r2SCAN+rVV10 run on C18H15AgN4O4 (space group P-1) finished: elastic stiffness constant C45 = -2.1 GPa, elastic stiffness constant C46 = 2.9 GPa, elastic stiffness constant C56 = -3.1 GPa
rSCAN run on Cs₂PdH₄ (space group P4₂/mnm, no. 136), (1 0 0) slab, slab thickness = 15.3 Å (remark: doubtful: it includes the strain energy of another functional's geometry) finished: specific surface energy = 0.17 J/m2
HSE run on dibasic lead sulfate (space group P2₁/m, no. 11) finished: computed E_gap = 3.88 eV
HSE06 + SOC run on MgZnTe₂ (space group Pmn2₁, no. 31), conduction electrons finished: maximum PF/τ at room temperature = 4.6 ×10¹⁰ W/(m K² s), maximum PF/τ at 600 K = 24 ×10¹⁰ W/(m K² s), maximum PF/τ at 900 K = 54 ×10¹⁰ W/(m K² s)
r²SCAN run on SrSb₂Se₄ (space group Fdd2, no. 43), Se-site I (I_Se) (4-fold site), 1/16 substitution finished: lattice parameter along the a axis = 13.58 angstrom, b lattice parameter = 13.38 angstrom, c lattice constant = 9.329 angstrom, avg. dopant–NN distance (2 neighbors) = 3.279 angstrom, change in average atomic volume = 3.397 %
r²SCAN run on Pd₅Sn₂ (space group Cccm, no. 66) finished: Re(ε) at 633 nm = -6.9, imaginary part of the dielectric function at 633 nm = 18
the learned potential PET-OMATPES, at its own relaxed structure and not DFT's run on CaSc₅V₃ (space group P2₁/m, no. 11) finished: equilibrium volume predicted by a machine-learned interatomic potential = 22.73 Å³ per atom, ML-potential energy of formation for structures optimised with the same potential = 0.085 eV/atom, energy relative to competing phases from a machine-learning potential at its own optimized geometries = 85 meV/atom
DFT-LDA run on Ga₂AlN₂As (space group Imm2, no. 44), Al-site In (In_Al), 1/5 substitution (remark: doubtful: it includes the strain energy of another functional's geometry) finished: ΔE_sub = 1.72 eV
r²SCAN run on Ag₉Ge₂O₈(NO₃) (space group P1, no. 1) finished: electron effective mass m* = 0.52 m0
r²SCAN run on Ag3Zn2Ga6 (space group R-3m) finished: Re(ε) at 633 nm = -30, imaginary part of the dielectric function at 633 nm = 24
r²SCAN run on Sc₄PTeSe₂ (space group P2/m, no. 10) finished: unscreened plasma frequency = 3.41 eV, rms band velocity at the Fermi level = 4.49 ×10⁵ m/s, bulk resistivity × electron mean free path = 20.2 ×10⁻¹⁶ Ω m², lowest Drude plasma frequency = 2.54 eV, maximum plasma energy ħω_p = 3.81 eV, best-axis ρλ = 16.4 ×10⁻¹⁶ Ω m²
r2SCAN + SOC run on calcium indium oxide (space group Pnma, no. 62), positive charge carriers (holes) finished: S at carrier concentration 1e+18 cm⁻³ and T = 300 K = 785 μV/K, S at carrier concentration 1e+19 cm⁻³ and T = 300 K = 587 μV/K, S at carrier concentration 1e+20 cm⁻³ and T = 300 K = 388 μV/K, S at carrier concentration 1e+21 cm⁻³ and T = 300 K = 192 μV/K